DFT results

Formula & Symmetry & Case & measured & Method & Remark & Result \\
\hline
CuBSeS & Cc, #9 & conduction electrons & - & r2SCAN+SOC & - & peak τ-scaled power factor σS²/τ at 300 K under the constraint abs(S) ≥ 100 μV K⁻¹ 2.9 ×10¹⁰ W/(m K² s); peak τ-scaled power factor σS²/τ at 600 K under the constraint abs(S) ≥ 100 μV K⁻¹ 26 ×10¹⁰ W/(m K² s) \\
CaRuF5 & P21/c, #14 & - & - & r2SCAN & - & spacing between the uppermost valence band and the next one of like spin 0.00 eV \\
ordered Zr0.5Ti0.5S3 & Pm, #6 & - & - & r2SCAN+rVV10 and r2SCAN & - & C44 20.3 GPa; C55 10.1 GPa; C66 32.9 GPa; C15 -0.2 GPa; C25 0.6 GPa; C35 1.7 GPa \\
Li4MnPdO6 & C2, #5 & - & - & r2SCAN+U & - & net spin moment 0.25 μ_B/atom \\
trinickel boride (Ni3B) & Pnma, #62 & - & formation enthalpy -88.9 kJ/mol (orthorhombic, 298 K) & PBE & - & enthalpy of formation -0.26 eV/atom \\
Rb3LaO3 & C2/m & - & - & r2SCAN+rVV10 & - & net spin moment 0.00 μ_B/atom \\
La3Ge3Cl2 & C2/m, #12 & - & - & r2SCAN+SOC & The undoped crystal's own electrons and holes change the coefficient by 10 μV/K or more up to 10²¹ per cm³ at 300 K, up to 10²¹ at 600 K and up to 10²¹ at 900 K, and the second set's often at heavier doping and lower temperature too. Those values, of which some even have their sign reversed, hang on the overlap, and on giving electrons and holes the same relaxation time. r2SCAN can close a real gap. HSE06 gives these bands no gap & 300 K thermoelectric power (TEP) without doping -10 μV/K; 600 K thermoelectric power (TEP) without doping -20 μV/K; 900 K thermoelectric power (TEP) without doping -32 μV/K \\
Ac2NiO4 & I4/mmm, #139 & at T = 300 K & - & r2SCAN+U & - & a-axis lattice thermal conductivity 3.1 W/(m K); lattice thermal conductivity along the b axis 3.1 W/(m K); c-axis lattice thermal conductivity 3.1 W/(m K) \\
BaNi2S4 (010) surface & P21/m, #11 & half a layer of NiS2 termination above BaNiS2, from the bulk band edges & - & r2SCAN & - & surface ionization energy 5.02 eV \\
CrMoO3 & R-3, #148 & - & - & HSE06 & - & magnitude of the largest Cr magnetic moment within atomic spheres 2.45 Bohr magnetons; magnitude of the largest Mo magnetic moment within atomic spheres 1.52 Bohr magnetons \\
NaLiMoF6 & C2/c, #15 & - & - & r2SCAN+U & - & energy separation between the spin-up and spin-down valence band maxima 2.63 eV; opposite-spin conduction band edge above the CBM 1.08 eV \\
CaAlTaO5 & C2/c, #15 & Al-on-Ca antisite defect (AlCa), growth conditions giving the lowest defect formation energy & - & r2SCAN with HSE06 band edges & - & E_form at the VBM (q = +1) -1.99 eV; E_form at the VBM (q = 0) 2.55 eV; E_form at the VBM (q = -1) 7.11 eV \\
CaY2 & I4/mmm, #139 & - & - & r2SCAN & - & C11 58.1 GPa; C12 7.3 GPa; C13 25.8 GPa; C33 33.1 GPa; C44 22.8 GPa; C66 13.6 GPa \\
ZnPdPt2O6 (021) surface & Cmmm, #65 & 2 O termination above O, from the bulk band edges & - & HSE06 & - & surface EA 4.60 eV \\
Mg6PdIn2 & P-62m & - & - & r2SCAN & - & theoretical density 4.205 g/cm3; mean nearest-neighbor separation 2.843 Å; lattice parameter a 8.039 Å; c lattice constant 3.400 Å; mean bond length between the Pd site and its 11 nearest neighbours 2.880 Å \\
Sc2Mo3Ge4 & Pnma, #62 & - & - & r2SCAN & - & cell volume per atom 16.5 Å^3/atom \\